Simulation summary

[LDA] FeCo3 (space group P4/mmm) (remark: not the ground state; doubtful): unit cell volume = 77.75 Å³, number of formula units Z = 2
[r2SCAN] rhombohedral PbRhF6 (lead rhodium fluoride) (space group No. 166): unit cell volume (hexagonal axes, Z = 3) = 319.3 Å³
[r2SCAN+rVV10] Mn4SnBi3 (space group P63/mmc): unit cell volume (Z = 2) = 367.8 Å³
[PBEsol] orthorhombic NaAlH2 (sodium aluminum hydride) (space group No. 63): unit cell volume (16 atoms) = 244.6 Å³
[r2SCAN] rhombohedral Li2ZrTeO6 (space group No. 146): unit cell volume (hexagonal axes) = 321.6 Å³, number of formula units Z = 3, volume per atom = 10.72 Å³
[r2SCAN+rVV10] CaMgTe2 (space group R-3m): unit cell volume (hexagonal axes) = 347.2 Å³, number of formula units Z = 3
[PBE] La2Ag4MgIn (space group P4/mmm): unit cell volume (Z = 1) = 191.6 Å³
[PBEsol] RuCu2AlSi (space group P4/nmm): unit cell volume (Z = 2) = 122.5 Å³, volume per atom = 12.25 Å³
[r2SCAN+rVV10] SrPd2Bi2 (space group C2/m): unit cell volume = 256.2 Å³, number of formula units Z = 2
[r2SCAN] calcite lutetium borate: unit cell volume (hexagonal axes) = 337.8 Å³, number of formula units Z = 6
[SevenNet-0 (machine-learned potential)] rhombohedral Hg3Pb2Se5 (mercury lead selenide) (space group No. 160): unit cell volume (hexagonal axes, 30 atoms) = 1027 Å³, volume per atom = 34.23 Å³
[PBEsol] trigonal HgMnTe2 (mercury manganese telluride) (space group No. 156) (remark: not the ground state): unit cell volume = 129.1 Å³, number of formula units Z = 1, volume per atom = 32.27 Å³